Simulation summary

Crystal	Space group	Theory	Local spin moment on Ti [μ_B]
CdI2-type TiCl2	P-3m1	PBE+D3	0.52